Simulation summary

1. Ga3MgN3O (space group P6_3mc, no. 186), temperature: 300: Boltzmann equation in PET-MAD, on a structure that the potential relaxed and DFT didn't average lattice thermal conductivity at room temperature from the Boltzmann transport equation with a machine-learned potential 39.03 W/m-K, highest principal lattice thermal conductivity at room temperature from the Peierls–Boltzmann equation with a machine-learned force field 52.13 W/m-K, lattice contribution to the thermal conductivity at room temperature, minimized over direction (Boltzmann equation, ML interatomic potential) 32.49 W/m-K, lattice thermal conductivity anisotropy ratio κ_max/κ_min at room temperature (BTE, machine-learned potential) 1.60, isotopically pure mean κ_L at room temperature (MLIP, BTE) 40.60 W/m-K, average phonon broadening relative to mode frequency at room temperature from the BTE with a machine-learning force field 0.65 %
2. Cs2NaO4V (space group P2_1/m, no. 11), temperature: 300: Boltzmann equation in PET-MAD, on a structure that the potential relaxed and DFT didn't average lattice thermal conductivity at room temperature from the Boltzmann transport equation with a machine-learned potential 0.82 W/m-K, highest principal lattice thermal conductivity at room temperature from the Peierls–Boltzmann equation with a machine-learned force field 0.88 W/m-K, lattice contribution to the thermal conductivity at room temperature, minimized over direction (Boltzmann equation, ML interatomic potential) 0.73 W/m-K, lattice thermal conductivity anisotropy ratio κ_max/κ_min at room temperature (BTE, machine-learned potential) 1.21, isotopically pure mean κ_L at room temperature (MLIP, BTE) 0.82 W/m-K, average phonon broadening relative to mode frequency at room temperature from the BTE with a machine-learning force field 6.27 %
3. As2La4O4TeZn2 (space group I4/mmm, no. 139), temperature: 300: Boltzmann equation in PET-MAD, on a structure that the potential relaxed and DFT didn't average lattice thermal conductivity at room temperature from the Boltzmann transport equation with a machine-learned potential 6.56 W/m-K, highest principal lattice thermal conductivity at room temperature from the Peierls–Boltzmann equation with a machine-learned force field 8.54 W/m-K, lattice contribution to the thermal conductivity at room temperature, minimized over direction (Boltzmann equation, ML interatomic potential) 2.60 W/m-K, lattice thermal conductivity anisotropy ratio κ_max/κ_min at room temperature (BTE, machine-learned potential) 3.28, isotopically pure mean κ_L at room temperature (MLIP, BTE) 6.65 W/m-K, average phonon broadening relative to mode frequency at room temperature from the BTE with a machine-learning force field 1.88 %
4. CdZnW2N4 (space group P-3m1), temperature: 300: Boltzmann equation in PET-MAD, on a structure that the potential relaxed and DFT didn't average lattice thermal conductivity at room temperature from the Boltzmann transport equation with a machine-learned potential 24.72 W/m-K, highest principal lattice thermal conductivity at room temperature from the Peierls–Boltzmann equation with a machine-learned force field 35.61 W/m-K, lattice contribution to the thermal conductivity at room temperature, minimized over direction (Boltzmann equation, ML interatomic potential) 2.95 W/m-K, lattice thermal conductivity anisotropy ratio κ_max/κ_min at room temperature (BTE, machine-learned potential) 12.09, isotopically pure mean κ_L at room temperature (MLIP, BTE) 27.42 W/m-K, average phonon broadening relative to mode frequency at room temperature from the BTE with a machine-learning force field 0.81 %
5. AlAsO5Si (space group C2/c, no. 15), temperature: 300: Boltzmann equation in PET-MAD, on a structure that the potential relaxed and DFT didn't average lattice thermal conductivity at room temperature from the Boltzmann transport equation with a machine-learned potential 5.32 W/m-K, highest principal lattice thermal conductivity at room temperature from the Peierls–Boltzmann equation with a machine-learned force field 7.56 W/m-K, lattice contribution to the thermal conductivity at room temperature, minimized over direction (Boltzmann equation, ML interatomic potential) 2.66 W/m-K, lattice thermal conductivity anisotropy ratio κ_max/κ_min at room temperature (BTE, machine-learned potential) 2.84, isotopically pure mean κ_L at room temperature (MLIP, BTE) 5.33 W/m-K, off-diagonal fraction κ_OD/κ_L at room temperature (phonon Boltzmann transport, MLFF) 8.86 %
6. Ga4Ge19Rb4 (space group P-43n, no. 218), temperature: 300: Boltzmann equation in PET-MAD, on a structure that the potential relaxed and DFT didn't average lattice thermal conductivity at room temperature from the Boltzmann transport equation with a machine-learned potential 1.95 W/m-K, highest principal lattice thermal conductivity at room temperature from the Peierls–Boltzmann equation with a machine-learned force field 1.95 W/m-K, lattice contribution to the thermal conductivity at room temperature, minimized over direction (Boltzmann equation, ML interatomic potential) 1.95 W/m-K, lattice thermal conductivity anisotropy ratio κ_max/κ_min at room temperature (BTE, machine-learned potential) 1.00, isotopically pure mean κ_L at room temperature (MLIP, BTE) 1.99 W/m-K, average phonon broadening relative to mode frequency at room temperature from the BTE with a machine-learning force field 2.21 %
7. Mg3WO6 (space group R3), temperature: 300: Boltzmann equation in PET-MAD, on a structure that the potential relaxed and DFT didn't average lattice thermal conductivity at room temperature from the Boltzmann transport equation with a machine-learned potential 6.59 W/m-K, highest principal lattice thermal conductivity at room temperature from the Peierls–Boltzmann equation with a machine-learned force field 6.72 W/m-K, lattice contribution to the thermal conductivity at room temperature, minimized over direction (Boltzmann equation, ML interatomic potential) 6.53 W/m-K, lattice thermal conductivity anisotropy ratio κ_max/κ_min at room temperature (BTE, machine-learned potential) 1.03, isotopically pure mean κ_L at room temperature (MLIP, BTE) 6.65 W/m-K, average phonon broadening relative to mode frequency at room temperature from the BTE with a machine-learning force field 1.74 %
8. CaO5Sn2 (space group Pbam, no. 55), temperature: 300: Boltzmann equation in PET-MAD, on a structure that the potential relaxed and DFT didn't average lattice thermal conductivity at room temperature from the Boltzmann transport equation with a machine-learned potential 2.01 W/m-K
9. BeSe4Zn3 (space group P-4m2, no. 115), temperature: 300: Boltzmann equation in PET-MAD, on a structure that the potential relaxed and DFT didn't average lattice thermal conductivity at room temperature from the Boltzmann transport equation with a machine-learned potential 12.57 W/m-K, isotopically pure mean κ_L at room temperature (MLIP, BTE) 13.39 W/m-K, average phonon broadening relative to mode frequency at room temperature from the BTE with a machine-learning force field 0.87 %, off-diagonal fraction κ_OD/κ_L at room temperature (phonon Boltzmann transport, MLFF) 1.65 %, proportion of heat-carrying phonon scattering due to 4-phonon interactions at room temperature (Peierls-Boltzmann equation, machine-learning force field) 11.8 %, Λ_50 at room temperature (phonon BTE, MLIP) 110.2 nm